DFT results

Compound & Space group & Theory & Remark & Result \\
\hline
Bi2O3 & P21/c & r²SCAN & - & cell volume (40 atoms) 674.8 Å³ \\
AlBAs$_2$ & P$\bar{4}$m2 & PET-OMat-S (machine-learned potential) & - & cell volume 74.30 Å³; number of formula units Z 1 \\
MnCoIr2 & P4/mmm & r²SCAN & - & cell volume 941.8 Å³; number of formula units Z 18 \\
MgHf$_2$C & R3m & PET-MAD-S 1.6 (machine-learned potential) & - & cell volume (hexagonal axes, 12 atoms) 216.2 Å³; volume per atom 18.02 Å³ \\
T′-La$_2$CuO$_4$ & I4/mmm & r²SCAN+U & - & cell volume (14 atoms) 201.5 Å³ \\
Cu$_5$RhBr$_{12}$ & C2/m & r²SCAN+U+rVV10 & - & cell volume 876.2 Å³; number of formula units Z 2; volume per atom 24.34 Å³ \\
Y$_4$ScSb$_5$ & I4/m & r²SCAN & - & cell volume 582.1 Å³; number of atoms in the cell 20 \\
TiSnS$_3$Te & P3m1 & rVV10 & - & cell volume (6 atoms) 143.6 Å³ \\
MgCdZnTe$_3$ & P3m1 & r²SCAN & - & cell volume 195.1 Å³; number of atoms in the cell 6 \\
ordered AlP$_{0.5}$Sb$_{0.5}$ & R3m & r²SCAN & - & cell volume (hexagonal axes) 297.0 Å³; number of atoms in the cell 12 \\
GaZr$_3$N$_5$ & C2/m & r²SCAN & - & cell volume (36 atoms) 469.1 Å³ \\
FeCu$_3$ & P4/mmm & PET-OMat-S (machine-learned potential) & doubtful & cell volume (Z = 1) 47.92 Å³; volume per atom 11.98 Å³ \\